We ran MS1 on geikielite (magnesium titanium trioxide) [No. 148] and found that its volume of the conventional unit cell (hexagonal axes) is 310.2 Å³ and its number of formula units Z is 6. We ran PBEsol on InGa2N3 [No. 156] and found that its cell volume is 76.23 Å³, its number of formula units Z is 1 and its volume per atom is 12.71 Å³.